DFT results

With WC, we obtain for MoCo4Ga3 (P4/mmm) a density of states within about 0.2 eV of the Fermi level of 0.642 states/eV per atom.
Calculations on Mg4PdPtSi2 (P-6m2) with DFT (r2SCAN) yield a plasma frequency of 4.77 eV, a rms Fermi velocity of 7.57 ×10⁵ m/s, a resistivity times mean free path of 18.5 ×10⁻¹⁶ Ω m², a lowest plasma frequency of 2.36 eV, a highest plasma frequency of 5.60 eV and a resistivity times mean free path along best axis of 14.1 ×10⁻¹⁶ Ω m².
Calculations on a single antimony impurity atom in Ti5Si (R32) with DFT (r2SCAN) (remark: it replaces Si; with a chemical potential of -2.14 eV for the replaced atom) yield a heat of solution from its element of -1.71 eV.
Calculations on Rb2AuF (R-3m) with hybrid DFT (HSE06) yield a volume of 31.9 Å³/atom.
Calculations on La3Si2O (C2/c) with DFT (r2SCAN) yield a volume of 25.3 Å³/atom.
With DFT (r2SCAN), we obtain for RbRhS2 (R-3m) an electron mass (in the ab plane) of 0.38 m_e and an electron mass (along c) of 0.73 m_e.
Calculations on Hf2AsTe2 (R-3m) with r2SCAN+rVV10 yield a field gradient Vzz (Hf) of -6.19 ×10²¹ V/m², a field gradient's asymmetry (Hf) of 0.00, a quadrupole coupling size (Hf) of 504 MHz, a highest NQR line (Hf) of 108 MHz, a field gradient Vzz (As) of -2.02 ×10²¹ V/m² and a field gradient's asymmetry (As) of 0.00.
With DFT (r2SCAN), we obtain for Y2MgSn2 (Immm) an interband ε2 (0.5 eV) of 22, an interband ε2 (0.75 eV) of 16, an interband ε2 (1 eV) of 15, an interband ε2 (1.25 eV) of 14, an interband ε2 (1.5 eV) of 16 and an interband ε2 (2 eV) of 17.